Calculated properties

crystal, symmetry, case, expt., functional, result
TiZnInGa, Pmmm, -, -, r2SCAN meta-GGA, formation energy relative to the convex hull 86 meV atom⁻¹; cohesive energy 3.11 eV/atom; total density of states (TDOS) at E_F 0.29 per eV per atom; unrenormalised electronic heat capacity coefficient 2.76 mJ/(mol K²); crystallographic density D_x 7.40 g/cm3
YNiP, P63/mmc, -, -, r2SCAN meta-GGA, "constant-volume heat capacity (Cv, 50 K) 14.7 J/(mol K); constant-volume heat capacity (Cv, 100 K) 40.2 J/(mol K); constant-volume heat capacity (Cv, 200 K) 61.5 J/(mol K); constant-volume heat capacity (Cv, 298 K) 68.1 J/(mol K); constant-volume heat capacity (Cv, 600 K) 73.2 J/(mol K); constant-volume heat capacity (Cv, 1000 K) 74.1 J/(mol K)"
Ga4PAs2Sb, Pmm2, -, -, PET-OMAD-S (machine-learned potential), lowest Γ-point phonon frequency excluding acoustic modes (imaginary reported as negative) 56.44 cm^-1; average linear CTE at room temperature 6.002 ppm/K; heat-capacity-weighted average of the mode Grüneisen parameters at room temperature 0.680; constant-pressure heat capacity (Cp) at room temperature 185.92 J/(mol K); absolute entropy at 298.15 K 267.76 J/(mol K)
MnInHfS3, Cmcm, -, -, r2SCAN meta-GGA, vibrational entropy S_vib at T = 50 K 36.0 J/(mol K); vibrational entropy S_vib at T = 100 K 85.2 J/(mol K); vibrational entropy S_vib at T = 200 K 162.6 J/(mol K); vibrational entropy S_vib at T = 298 K 216.0 J/(mol K); vibrational entropy S_vib at T = 600 K 316.8 J/(mol K); vibrational entropy S_vib at T = 1000 K 391.8 J/(mol K)
Ti3Sn, Pm-3n, -, -, DFT (PBEsol), lowest Γ-point phonon frequency excluding acoustic modes (imaginary reported as negative) 92.47 cm^-1; average linear CTE at room temperature 9.514 ppm/K; heat-capacity-weighted average of the mode Grüneisen parameters at room temperature 1.511; constant-pressure heat capacity (Cp) at room temperature 99.36 J/(mol K); absolute entropy at 298.15 K 130.24 J/(mol K)
tetragonal dimanganese boride, -, "double counting: fixed, bands: pbesol, kelvin: 600", "Mn2B (phase not stated): band gap = 0 eV (a metal, no gap), Sommerfeld coefficient = 13.761 mJ/(mol K²)", "PBEsol+DMFT at 600 K with a fixed double counting, paramagnetic", band gap of the paramagnetic state from DMFT 0.0 eV; mass enhancement m*/m from DFT+DMFT 1.80; coefficient of the T-linear electronic heat capacity per formula unit in DMFT 10.3 mJ/(mol K²); largest screened local moment along one axis from paramagnetic DMFT 0.60 μB; largest DMFT instantaneous local moment m_inst along the spin quantisation axis 2.10 μB
Hf2MoRu, P4/mmm, -, -, PET-OMAD-S (machine-learned potential), absolute entropy at 298.15 K 151.04 J/(mol K)
CuZn2MnSe4, I-42m, -, -, r2SCAN meta-GGA, vibrational entropy S_vib at T = 50 K 42.4 J/(mol K); vibrational entropy S_vib at T = 100 K 112.8 J/(mol K); vibrational entropy S_vib at T = 200 K 224.0 J/(mol K); vibrational entropy S_vib at T = 298 K 297.6 J/(mol K); vibrational entropy S_vib at T = 600 K 433.6 J/(mol K); vibrational entropy S_vib at T = 1000 K 534.4 J/(mol K)